| formula | space group | case | functional | result |
|---|---|---|---|---|
| Co2Ca4BaN4 | P4/ncc, no. 130 | temperature: 300 K | DFT-r2SCAN | median free path (heat carriers) 34 nm; median speed (heat carriers) 2.7 km/s; median lifetime (heat carriers) 14 ps |
| Ru3Ba4NaO12 | P63mc, no. 186 | temperature: 600 K | DFT-r2SCAN | median free path (heat carriers) 14 nm; median speed (heat carriers) 2.5 km/s; median lifetime (heat carriers) 3.7 ps |
| MgAlB14 (aluminium magnesium boride) | Imma, no. 74 | temperature: 600 K | DFT-r2SCAN | median free path (heat carriers) 7.9 nm; median speed (heat carriers) 5.3 km/s; median lifetime (heat carriers) 1.5 ps |
| CdP2 (cadmium diphosphide) | I4122, no. 98 | temperature: 300 K | DFT-r2SCAN | median free path (heat carriers) 100 nm; median speed (heat carriers) 2.4 km/s; median lifetime (heat carriers) 36 ps |
| B2 CoTi | Pm-3m, no. 221 | temperature: 600 K | DFT-r2SCAN | median free path (heat carriers) 21 nm; median speed (heat carriers) 2.7 km/s; median lifetime (heat carriers) 7.8 ps |
| sulfohalite (Na6S2O8ClF) | - | temperature: 300 K | DFT-r2SCAN | median free path (heat carriers) 5.6 nm; median speed (heat carriers) 3.0 km/s |
| ThNCl | P4/nmm | at 300 K | DFT-r2SCAN | median free path (heat carriers) 15 nm; median speed (heat carriers) 2.5 km/s; median lifetime (heat carriers) 7.6 ps |
| ThBa3Se7 | Imm2, no. 44 | temperature: 600 K | r2SCAN+rVV10 | median free path (heat carriers) 11 nm; median speed (heat carriers) 1.6 km/s; median lifetime (heat carriers) 5.5 ps |
| NaNbO2 | P63/mmc | at 300 K | DFT-r2SCAN | median free path (heat carriers) 40 nm; median speed (heat carriers) 4.1 km/s; median lifetime (heat carriers) 10 ps |
| Co2VScSb2 | Pmn21, no. 31 | temperature: 300 K | DFT-r2SCAN | median free path (heat carriers) 66 nm; median speed (heat carriers) 3.0 km/s; median lifetime (heat carriers) 19 ps |
| V2Cs3Br9 | P63/mmc, no. 194 | temperature: 300 K | r2SCAN+U+rVV10 | median free path (heat carriers) 8.9 nm; median speed (heat carriers) 1.3 km/s; median lifetime (heat carriers) 5.8 ps |
| YAlO3 (yttrium orthoaluminate) | R-3c, no. 167 | temperature: 300 K | DFT-r2SCAN | median free path (heat carriers) 2.0 nm; median speed (heat carriers) 3.3 km/s; median lifetime (heat carriers) 0.66 ps |
| Mn2CrTaO6 | R3 | at 600 K | r2SCAN+U | median free path (heat carriers) 30 nm; median speed (heat carriers) 3.3 km/s; median lifetime (heat carriers) 7.1 ps |
| hexagonal lithium peroxide | P63/mmc, no. 194 | temperature: 300 K | DFT-r2SCAN | median free path (heat carriers) 6.4 nm; median speed (heat carriers) 4.4 km/s; median lifetime (heat carriers) 1.3 ps |
| ZrMgBa2S5 | Cmc21, no. 36 | temperature: 300 K | r2SCAN+rVV10 | median free path (heat carriers) 22 nm; median speed (heat carriers) 2.1 km/s; median lifetime (heat carriers) 10 ps |
| Hf2TeS6 | C2/m, no. 12 | temperature: 300 K | r2SCAN+rVV10 | median free path (heat carriers) 43 nm; median speed (heat carriers) 2.7 km/s; median lifetime (heat carriers) 18 ps |
| ZnScCrS4 | Imma | at 300 K | DFT-r2SCAN | median free path (heat carriers) 190 nm; median speed (heat carriers) 3.2 km/s; median lifetime (heat carriers) 43 ps |
| VMnMgF6 | P42nm, no. 102 | temperature: 300 K | r2SCAN+U | median free path (heat carriers) 22 nm; median speed (heat carriers) 3.0 km/s; median lifetime (heat carriers) 6.6 ps |
| Ag3In2P3O12 | C2/c, no. 15 | temperature: 300 K | DFT-r2SCAN | median free path (heat carriers) 1.1 nm; median speed (heat carriers) 1.3 km/s; median lifetime (heat carriers) 1.1 ps |
| CaCrO5P | C2/c, no. 15 | temperature: 300 K | r2SCAN+U | median free path (heat carriers) 8.1 nm; median speed (heat carriers) 3.6 km/s; median lifetime (heat carriers) 2.1 ps |
| TiLuO3Cl | C2/m, no. 12 | temperature: 300 K | DFT-r2SCAN | median free path (heat carriers) 20 nm; median speed (heat carriers) 2.6 km/s; median lifetime (heat carriers) 8.2 ps |
| spinel Mn ferrite | - | temperature: 600 K | r2SCAN+U | median free path (heat carriers) 50 nm; median speed (heat carriers) 3.6 km/s; median lifetime (heat carriers) 12 ps |
| MgSc2SnO6 | R3 | at 300 K | DFT-r2SCAN | median free path (heat carriers) 86 nm; median speed (heat carriers) 4.0 km/s; median lifetime (heat carriers) 16 ps |
| Hg3Tl2S4 | C2/c, no. 15 | temperature: 300 K | r2SCAN+rVV10 | median free path (heat carriers) 16 nm; median speed (heat carriers) 1.1 km/s; median lifetime (heat carriers) 11 ps |